Simulation summary

Formula & Symmetry & Case & Functional & Remark & Surface energy [J/m2] \\
\hline
CsCl-type InY & - & (1 1 1) face, terminated by a half-occupied layer of In over Y & r2SCAN meta-GGA & - & 1.05 \\
rock-salt SrTe & Fm$\bar{3}$m & (1 0 0) face & r²SCAN+rVV10 & - & 0.43 \\
Zn$_{15}$CdAg$_5$Cu$_{15}$Mg$_4$ & R$\bar{3}$m & (01$\bar{1}$5) face & r2SCAN meta-GGA & - & 1.03 \\
Bi$_2$B$_8$O$_{15}$ & P$\bar{1}$ & (1 0 0) face, terminated by BiB$_2$O$_7$ over BO & r2SCAN meta-GGA & - & 0.57 \\
Co$_3$B & Cmcm & (0 2 3) face & r2SCAN meta-GGA & - & 2.62 \\
SnInSc$_4$C$_2$ & P$\bar{6}$m2 & (11$\bar{2}$0) face, 8.3 Å film & AM05 & doubtful: it includes the strain energy of another functional's geometry & 1.58 \\
GaNiV & I4mm & (1 1 0) face, 7.5 Å film & HSE06 hybrid DFT & doubtful: it includes the strain energy of another functional's geometry & 1.91 \\
MoTaCN & P3m1 & (01$\bar{1}$2) face & r2SCAN meta-GGA & - & 3.33 \\
Zn$_2$Ge$_2$SbAs$_3$ & C2 & (2 0 $\bar{1}$) face & r²SCAN+rVV10 & may be polar & 0.91 \\
Ga$_2$Si$_2$O$_7$ & P2$_1$/c & (0 0 1) face, terminated by a half-occupied layer of O over GaO & r2SCAN meta-GGA & - & 0.98 \\
Cu2B2TeS3 & C2 & (11-1) surface & r2SCAN meta-GGA & - & 0.23 \\
LiPt2Al & Fm-3m & (210) surface & r2SCAN meta-GGA & - & 1.66 \\
Bi$_{13}$Y$_3$O$_{24}$ & R3 & (10$\bar{1}$1) face & r2SCAN meta-GGA & - & 0.46 \\
IrMo$_3$ & Pm$\bar{3}$n & (2 1 1) face & DFT-LDA & - & 3.26 \\
InTl$_3$Sb$_2$Te$_2$Se$_4$ & C2/m & (3 0 $\bar{1}$) face & r2SCAN meta-GGA & - & 0.21 \\
La2MoO6 & I-42m & (102) surface, ending in O (out of LaO) over La (out of LaO) and O & r2SCAN meta-GGA & - & 0.62 \\
PbNi$_6$Y$_{12}$ & Im$\bar{3}$ & (3 1 0) face & r2SCAN meta-GGA & - & 1.21 \\
AlAgSeS & Cc & (1 1 $\bar{1}$) face & r2SCAN meta-GGA & - & 0.47 \\
MoO$_3$ & Cmcm & (1 1 1) face, terminated by a half-occupied layer of O over O and O & r2SCAN meta-GGA & - & 0.37 \\
Ta$_3$Hf$_2$LiP$_6$ & P6$_3$/mcm & (11$\bar{2}$4) face & r2SCAN meta-GGA & - & 1.36 \\
AlNi$_4$Si$_3$ & R3 & (10$\bar{1}$1) face, no spin & r2SCAN meta-GGA & - & 1.28 \\
Li$_2$O & P4$_2$/mnm & (0 0 1) face, 18.4 Å film & r2SCAN meta-GGA & - & 1.30 \\
Sm2MgSe4 & Fd-3m & (111) surface & r2SCAN meta-GGA & - & 0.67 \\
Ti$_5$Si & R32 & (01$\bar{1}$2) face & r2SCAN meta-GGA & - & 2.17 \\